{"formula": "TlBr", "sg": "F-43m", "xc": "DFT-PBEsol", "unit-cell volume (8 atoms) [Å³]": 390.4}
{"formula": "Al2SrO4", "sg": "Ama2", "xc": "DFT-PBEsol", "unit-cell volume (28 atoms) [Å³]": 383.7, "volume per atom [Å³]": 13.70}
{"formula": "melonite (NiTe2)", "xc": "r2SCAN+rVV10", "unit-cell volume [Å³]": 68.03, "number of formula units Z": 1}
{"formula": "ScBiO3", "sg": "R3c", "xc": "hybrid DFT (HSE06)", "unit-cell volume (hexagonal axes) [Å³]": 418.2, "number of atoms in the cell": 30, "volume per atom [Å³]": 13.94}
{"formula": "Al6Ga2Mn", "sg": "P-6", "xc": "DFT (r2SCAN)", "unit-cell volume (Z = 1) [Å³]": 140.6, "volume per atom [Å³]": 15.62}
{"formula": "RhNiSr2O6", "sg": "C2/m", "xc": "r2SCAN+U", "unit-cell volume [Å³]": 512.4, "number of atoms in the cell": 40, "volume per atom [Å³]": 12.81}
{"formula": "Mn2AsPSe8", "sg": "P-1", "xc": "rVV10", "unit-cell volume [Å³]": 267.8, "number of atoms in the cell": 12}
{"formula": "CuPd2Sc3", "sg": "P4/mmm", "xc": "PET-MAD-S 1.6 (machine-learned potential)", "unit-cell volume (6 atoms) [Å³]": 105.6}
{"formula": "CoTlBr4", "sg": "P-1", "xc": "r2SCAN+U+rVV10", "unit-cell volume (12 atoms) [Å³]": 390.4}
{"formula": "Al5NiCoTa", "sg": "Pmm2", "xc": "AM05", "unit-cell volume (8 atoms) [Å³]": 109.9, "volume per atom [Å³]": 13.74}
{"formula": "InCu5O4", "sg": "P-1", "xc": "DFT (r2SCAN)", "unit-cell volume (80 atoms) [Å³]": 1030}
{"formula": "ordered Hg0.5Zn0.5Se", "sg": "P6_3mc", "xc": "DFT-PBEsol", "unit-cell volume [Å³]": 204.6, "number of atoms in the cell": 8}
{"formula": "antifluorite Na2Se", "xc": "DFT (LDA)", "unit-cell volume (12 atoms) [Å³]": 296.5, "volume per atom [Å³]": 24.71}
{"formula": "GeSnSSe", "sg": "R3m", "xc": "DFT-PBEsol", "unit-cell volume (hexagonal axes) [Å³]": 273.4, "number of formula units Z": 3}
{"formula": "TaTi4CN4", "sg": "P3m1", "xc": "SevenNet-0 (machine-learned potential)", "unit-cell volume (10 atoms) [Å³]": 102.6}
{"formula": "ZnFeZr6", "sg": "C2/m", "xc": "DFT (r2SCAN)", "unit-cell volume [Å³]": 325.8, "number of atoms in the cell": 16}
{"formula": "Na2PdBr5", "sg": "C2/c", "xc": "r2SCAN+rVV10", "unit-cell volume (32 atoms) [Å³]": 871.0}
{"formula": "ThC", "sg": "P-62m", "xc": "DFT (r2SCAN)", "unit-cell volume (12 atoms) [Å³]": 222.6, "volume per atom [Å³]": 18.55}
{"formula": "19H-SiC", "sg": "P3m1", "xc": "Tersoff (force field)", "unit-cell volume (38 atoms) [Å³]": 372.4}
{"formula": "Ge4SnSi2C", "sg": "Pm", "xc": "hybrid DFT (HSE06)", "unit-cell volume (8 atoms) [Å³]": 161.6}
{"formula": "CoHg8Ag8Sb7Se16", "sg": "P1", "xc": "r2SCAN+rVV10", "unit-cell volume [Å³]": 993.2, "number of atoms in the cell": 40, "volume per atom [Å³]": 24.83}
{"formula": "B2NP", "sg": "Cm", "xc": "PBE+D3", "unit-cell volume (8 atoms) [Å³]": 77.35}
{"formula": "MoZn5", "sg": "Cmmm", "xc": "MACE-MPA-0 (machine-learned potential)", "unit-cell volume (12 atoms) [Å³]": 172.8}
{"formula": "Ge2HfSiO8", "sg": "Pmmm", "xc": "DFT (LDA)", "unit-cell volume (12 atoms) [Å³]": 116.8}
{"formula": "MoTi7", "sg": "P4/mmm", "xc": "MS-B86bl", "unit-cell volume (8 atoms) [Å³]": 135.2}
{"formula": "Al2YLaO6", "sg": "R32", "xc": "SevenNet-l3i5 (machine-learned potential)", "unit-cell volume (hexagonal axes) [Å³]": 324.6, "number of atoms in the cell": 30}
{"formula": "GaPdLi2", "sg": "F-43m", "xc": "MACE-MPA-0 (machine-learned potential)", "unit-cell volume [Å³]": 227.6, "number of atoms in the cell": 16}
{"formula": "AlGa2P3", "sg": "I-4m2", "xc": "MACE-MPA-0 (machine-learned potential)", "unit-cell volume (12 atoms) [Å³]": 250.1}
{"formula": "ZnTe", "sg": "P6422", "xc": "Stillinger-Weber (force field)", "remark": "doubtful: it relaxed to a cell whose proportions differ from the given one's by over 8%", "unit-cell volume [Å³]": 160.8, "number of formula units Z": 3}
{"formula": "LuYAl2O6", "sg": "R32", "xc": "DFT-PBE", "unit-cell volume (hexagonal axes, 30 atoms) [Å³]": 308.4}
{"formula": "ordered Ba0.6Sr0.4TiO3", "sg": "C2/m", "xc": "DFT-PBE", "unit-cell volume (50 atoms) [Å³]": 633.5, "volume per atom [Å³]": 12.67}
{"formula": "InTe", "sg": "Fm-3m", "xc": "r2SCAN+D3(BJ)", "unit-cell volume [Å³]": 235.5, "number of atoms in the cell": 8}